DFT results

Q: What does PBE0 give for a Cu_i-Zr_Si pair in α-quartz silica?
A: The trap level E_t − E_v (2+/+) is 1.87 eV.

Q: What does G₀W₀@r2SCAN give for the potassium magnesium bismuth telluride KMg2BiTe (Pnma) (start: r²SCAN)?
A: The smallest direct quasiparticle gap from G0W0 on top of r2SCAN is 2.13 eV and the G₀W₀/r²SCAN gap difference E_g(direct) − E_g(fundamental) is 0.00 eV.

Task: estimate the r2SCAN result for the intermetallic Pt2PdSn(001) surface (P4/mmm) (terminated by a half layer of PdSn, with 2 Pt beneath).
Answer: surface energy per unit area 1.6 J/m²

Task: estimate the r2SCAN result for intermetallic Ti5NbMn4 (P4/mmm).
Answer: shortest Ti–Mn bond length 2.56 Å and shortest Ti–Nb bond length 2.92 Å

Task: estimate the r2SCAN+rVV10 with HSE06 band edges result for Au(001) on top of Sr-terminated SrHfO3(010) (orthorhombic perovskite type).
Answer: electron Schottky barrier 3.40 eV

Q: What does r2SCAN give for intermetallic Pd5Cu4 (I4/mmm) (under biaxial strain of -1% in the (100) plane)?
A: The c lattice constant is 3.663 Å, the ρ is 10.84 g/cm^3, the mean nearest-neighbor separation is 2.620 Å, the distance from palladium to the closest atom in its first coordination shell is 2.616 Å, the distance from palladium to the furthest atom in its first coordination sphere is 2.850 Å and the relative change in the (100) interplanar spacing is 1.115 %.

Q: What does r2SCAN give for the thallium tin tantalum oxide Tl2Sn2TaO5 (P2/c)?
A: The calculated VBM–CBM gap is 0.0 eV.

Q: What does r2SCAN give for intermetallic Ta5MnFe4 (P4/mmm)?
A: The unscreened Drude plasma energy is 4.43 eV, the minimum unscreened ħω_p over polarizations is 3.79 eV, the lowest bulk plasmon energy is 21.13 eV, the opaque-surface solar absorptance α_sol is 43 %, the daylight transmittance of a 10 nm film is 16 % and the hyperbolic window width is 0.00 eV.

Q: What does LAK give for Sc6CuTeSe (P-6)?
A: The average DOS within approximately ±0.4 eV of the Fermi level is 0.919 states/eV per atom.

Q: What does r2SCAN+rVV10 give for C13H10N2O3 (P-1)?
A: The C 2p PDOS per atom integrated over occupied states is 2.7, the centroid of the occupied C 2p PDOS (E_VBM = 0) is -4.70 eV, the H 1s PDOS per atom integrated over occupied states is 0.7, the centroid of the occupied H 1s PDOS (E_VBM = 0) is -5.84 eV, the O 2p PDOS per atom integrated over occupied states is 4.5 and the centroid of the occupied O 2p PDOS (E_VBM = 0) is -3.50 eV.

Task: estimate the r2SCAN+rVV10 result for the C8H14N2O9Sr(20-1) surface (C2/c) (terminated by 2 H (out of H2O), with HO2 beneath and, on the other side, terminated by O (out of H2O), with C, C, H2O, HO2, C, H, N, HO, C, SrC2H4O, C, HO, N, H, C, HO2, H2O, C, C, H2O and HO2 beneath).
Answer: mean specific surface energy 0.55 J/m², occupied surface-state energy relative to the VBM 0.24 eV, onset of empty surface states below the bulk CB edge 1.71 eV and mean tensile surface stress τ (in-plane average) 0.3 N/m

Q: What does r2SCAN with spin–orbit coupling give for the silver iridium sulfide AgIrS2 (P21/m) (remark: The undoped crystal's own electrons and holes change the coefficient by 10 μV/K or more up to 10¹⁸ per cm³ at 900 K, and the second set's often at heavier doping and lower temperature too. Those values hang on the gap, and on giving electrons and holes the same relaxation time. r2SCAN usually makes a gap too narrow. HSE06 gives these bands a gap of 1.82 eV)?
A: The thermoelectric power of the undoped crystal along its lowest-resistivity direction at 600 K is -289 uV/K, the thermoelectric power of the undoped crystal along its lowest-resistivity direction at 900 K is -252 uV/K, the undoped Seebeck coefficient along the second-best conducting direction at 600 K is -491 uV/K, the undoped Seebeck coefficient along the second-best conducting direction at 900 K is -366 uV/K, the intrinsic Seebeck coefficient along the least conductive principal axis at 600 K is -451 uV/K and the intrinsic Seebeck coefficient along the least conductive principal axis at 900 K is -320 uV/K.

Task: estimate the r2SCAN result for Cs3Hg2Cl7 (I4/mmm).
Answer: r2SCAN band gap without spin-orbit coupling 0.90 eV

Q: What does r2SCAN give for the (100) surface of BaPdIn (Pbcm)?
A: The workfunction is 1.9 eV.

Q: What does r2SCAN give for intermetallic FeNi4Zn (C2/m)?
A: The shortest Ni–Ni bond length is 2.44 Å, the shortest Fe–Ni bond length is 2.47 Å and the shortest Ni–Zn bond length is 2.51 Å.

Task: estimate the r2SCAN+rVV10 with HSE06 band edges result for the InPS4(100) [I-4]/AlN(10-10) [P63mc] interface.
Answer: valence band offset ΔE_v (positive if lower in AlN) 0.891 eV and conduction band offset ΔE_c (positive if lower in AlN) -1.29 eV